A15 Nb3Pt (space group Pm-3n, cubic) | PET-OMAD-S (machine-learned potential) | unit cell volume (8 atoms) 135.2 Å³
HfTiSn (space group P-62m, hexagonal) | DFT-r2SCAN | cell volume V (9 atoms) 183.6 Å³
potassium magnesium phosphate (space group P21/c, monoclinic) | DFT-r2SCAN | conventional cell volume (56 atoms) 826.0 Å³ | volume per atom 14.75 Å³
silicon disulfide (space group I-42d, tetragonal) | rev-vdW-DF2 | volume of the unit cell (Z = 8) 484.6 Å³ | volume per atom 20.19 Å³
Ba2Pa2O7 (space group Fd-3m, cubic) | DFT-r2SCAN | unit cell volume 1562 Å³ | number of atoms in the cell 88 | volume per atom 17.75 Å³
zinc sulphide (space group P3m1, trigonal) | PET-OMAD-S (machine-learned potential) | cell volume V 307.6 Å³ | number of atoms in the cell 16
K2Ag2SeTe (space group P-6m2, hexagonal) | SCAN+rVV10 | cell volume 171.3 Å³ | number of formula units Z 1 | volume per atom 28.54 Å³
Cs12BaI14 (space group R-3) | DFT-r2SCAN | conventional cell volume (hexagonal axes, 81 atoms) 4065 Å³ | volume per atom 50.19 Å³
IrWO5 (space group Amm2) | PET-OMat-S (machine-learned potential) | cell volume (Z = 2) 190.7 Å³
Pd3Ni3GeSi5 (space group P4mm) | SevenNet-l3i5 (machine-learned potential) (remark: doubtful: it relaxed to a cell whose proportions differ from the given one's by over 8%) | cell volume 158.2 Å³ | number of formula units Z 1 | volume per atom 13.18 Å³
Ga3O4 (space group Fd-3m, cubic) | PET-OMat-S (machine-learned potential) | volume of the unit cell (Z = 8) 640.0 Å³
Ti4ZrSe10 (space group P-3m1, trigonal) | r²SCAN+D3(BJ) | unit cell volume 337.5 Å³ | number of formula units Z 1
K2Pd3S4 (space group Fmmm, orthorhombic) | DFT-r2SCAN | volume of the conventional unit cell (36 atoms) 847.4 Å³
Ca2AgSn (space group P4/mmm) | OFR2 | cell volume (Z = 1) 102.8 Å³
MoCr4Ir (space group F-43m, cubic) | DFT-r2SCAN | volume of the conventional unit cell 300.2 Å³ | number of formula units Z 4
K3PtH5 (space group P4/mbm, tetragonal) | DFT-r2SCAN | volume of the unit cell 309.2 Å³ | number of atoms in the cell 18
silicon tetrafluoride (space group I-43m, cubic) | HSE06+D3 (remark: doubtful: two programs disagree under rVV10) | cell volume (Z = 2) 159.6 Å³
SrIr4Ge4 (space group P4/mmm, tetragonal) | DFT-r2SCAN | cell volume V (9 atoms) 180.8 Å³
CaMgAsCl (space group R-3m, rhombohedral) | HSE06+D3(BJ) | conventional cell volume (hexagonal axes, 24 atoms) 562.7 Å³ | volume per atom 23.44 Å³
Li2Ta4O11 (space group R-3c, rhombohedral) | r²SCANh | conventional cell volume (hexagonal axes) 1216 Å³ | number of formula units Z 6
CdGePAs (space group R3m) | DFT-r2SCAN | unit cell volume (hexagonal axes) 294.3 Å³ | number of atoms in the cell 12 | volume per atom 24.53 Å³
VSnO4 (space group Pnc2, orthorhombic) | PET-OMat-S (machine-learned potential) | unit-cell volume 136.0 Å³ | number of formula units Z 2 | volume per atom 11.33 Å³
tellurium disulfide (space group C2, monoclinic) | DFT (LDA) | conventional cell volume 139.4 Å³ | number of atoms in the cell 6
Na4CuAu (space group I422, tetragonal) | DFT-r2SCAN | cell volume V (12 atoms) 289.4 Å³
Ga2Al3BN6 (space group Cm) | DFT-PBEsol | volume of the conventional unit cell 238.5 Å³ | number of formula units Z 2 | volume per atom 9.939 Å³
TiMoGe2Si2 (space group C2) | MACE-MPA-0 (machine-learned potential) | cell volume (12 atoms) 176.5 Å³
Os2Al3 (space group I4/mmm, tetragonal) | DFT-r2SCAN | unit-cell volume 136.7 Å³ | number of formula units Z 2
ScNi2Ga (space group P63/mmc, hexagonal) | DFT-r2SCAN | cell volume V 114.1 Å³ | number of atoms in the cell 8
ordered In0.8Al0.2As0.6Sb0.4 (space group Cm, monoclinic) | PET-OMat-S (machine-learned potential) | unit cell volume (20 atoms) 616.1 Å³
FeIn2Se3S (space group P1, triclinic) | r²SCAN+rVV10 | conventional cell volume 1406 Å³ | number of formula units Z 8
dibarium nitride (space group R-3m, rhombohedral) | vdW-DF3-opt2 | unit cell volume (hexagonal axes) 604.4 Å³ | number of atoms in the cell 18
ScHfTi2Sb2 (space group I4mm, tetragonal) | DFT-PBEsol | cell volume V (12 atoms) 238.5 Å³